Computed values

| compound | symmetry | functional | cell volume V (Z = 4) [Å³] |
|---|---|---|---|
| CuNOF₄ | Cc | r²SCAN+U | 330.4 |